Calculated properties

At the r2SCAN+rVV10 level, the (100) surface plane of Fe4Ba5S11 (Pmn21) (outermost layer S, subsurface Ba and BaS) shows a moment within spheres of topmost atoms (Fe) of 3.39 μB.
According to r²SCAN, the (001) surface of Sr3CuPtO6 (C2/c) (ending in half a plane of O over half a plane of Pt, O, half a plane of O and Sr) has a moment within spheres of topmost atoms (Cu) of 0.47 μB.
At the r²SCAN level, the (10-1) surface plane of CrScY2S6 (P21/c) (outermost layer S, subsurface S and S) shows a moment within spheres of topmost atoms (Cr) of 2.65 μB.
According to r²SCAN, the (100) surface plane of GaCu2LaSr2O7 (Ima2) (outermost layer half a layer of La, subsurface 2 O) (remark: The ionisation energy lies outside the usual range, so it may be wrong) has a moment within spheres of topmost atoms (Cu) of 0.51 μB.
According to r²SCAN, the (100) surface plane of NbRuO4 (I41md) (outermost layer O, subsurface O and Ru2Nb2O4) has a moment within spheres of topmost atoms (Ru) of 0.61 μB.
At the r²SCAN level, the (110) surface of Mn3GaN (Pm-3m) (ending in half a plane of Mn over MnGaN) shows a moment within spheres of topmost atoms (Mn) of 3.39 μB.
At the r2SCAN+rVV10 level, the (10-11) surface plane of Nb2Rb3Br9 (P63/mmc) (outermost layer Br, subsurface Rb) shows a moment within spheres of topmost atoms (Nb) of 0.53 μB.
At the r2SCAN+U level, the (01-18) surface of calcite-type VBO3 (R-3c) (ending in O over VBO) shows a moment within spheres of topmost atoms (V) of 1.49 μB.
According to r²SCAN, the (110) surface plane of IrCoTaMg (F-43m) (outermost layer IrCoTaMg, subsurface IrCoTaMg) has a moment within spheres of topmost atoms (Co) of 1.57 μB.
According to r²SCAN, the (100) surface plane of Ti3Ge (I-4) (outermost layer Ti, subsurface Ge and Ti) has a moment within spheres of topmost atoms (Ti) of 1.03 μB.
According to r²SCAN, the (31-2) surface plane of Ni8Co3 (C2/m) (outermost layer Ni8Co3, subsurface Ni8Co3) has a moment within spheres of topmost atoms (Co) of 2.05 μB and a moment within spheres of topmost atoms (Ni) of 0.83 μB.
According to r²SCAN, the (100) surface plane of AlGd (Cmcm) (outermost layer Gd, subsurface 2 Al) has a moment within spheres of topmost atoms (Gd) of 7.36 μB.